Calculations on tetragonal TiPt2Al (space group P4/mmm, tetragonal) ((001)-plane biaxial strain: -2%) with PBEsol yield a density of states within about 0.2 eV of the Fermi level of 0.545 states/eV per atom, a mean Fermi velocity of 4.304 10⁵ m/s and a mean in-plane stress, positive in tension of -4.925 GPa.

With r2SCAN, we obtain for monoclinic SrMgNiPdSi2 (space group P2/m, monoclinic) (m/n superlattice, m = 1, n = 1) a density of states within about 0.4 eV of the Fermi level of 0.413 states/eV per atom.

With HSE06+BSE, we obtain for cubic Li2PtH6 (space group Fm-3m, cubic) (uniaxially strained by +2% along [110]) an energy of the lowest bright exciton of 4.802 eV and a refractive index at 589 nm with excitons of 2.252.

Calculations on rhombohedral ScPo(01-12) (space group R-3m, rhombohedral) with r2SCAN yield a work function of 3.4 eV.

With r²SCAN with HSE06 band edges, we obtain for a H interstitial (H_i) in orthorhombic Mg2Al4Si5O18 (space group Cccm, orthorhombic) a zero phonon line (hole capture at charge -1) of 4.45 eV, a relaxation energy (hole capture at charge -1) of 2.65 eV, an emission peak if radiative (hole capture at charge -1) of 1.81 eV and an emission width at 300 K (hole capture at charge -1) of 1.02 eV.

Calculations on hexagonal KGeAs (space group P63mc, hexagonal) with r²SCAN+rVV10 yield an energy above hull of 25 meV/atom, a cohesive energy of 3.09 eV/atom and a density of 3.86 g/cm³.

Calculations on non-crystalline (HfO2)0.627(Ta2O5)0.183(SiO2)0.189 with r²SCAN with HSE06's shift (remark: a learned potential made the glass) yield a calculated Tauc gap of 4.980 eV and a refractive index at 633 nm of 2.018.

Calculations on electrons in SrInAlTe4 (space group P4/nbm) with r²SCAN+SOC (remark: The undoped crystal's own electrons and holes change the coefficient by 10 μV/K or more up to 10¹⁸ per cm³ at 900 K, and the second set's often at heavier doping and lower temperature too. Those values hang on the gap, and on giving electrons and holes the same relaxation time. r2SCAN usually makes a gap too narrow. HSE06 gives these bands a gap of 1.27 eV) yield a Seebeck coefficient at 300 K (doping 1e+18 per cm³) of -324 μV/K, a Seebeck coefficient at 300 K (doping 1e+19 per cm³) of -146 μV/K and a Seebeck coefficient at 300 K (doping 1e+20 per cm³) of -52 μV/K.